Simulation summary

[HSEsol] In2V2O7 [Cm]: magnetic moment per formula unit = 2.00 μB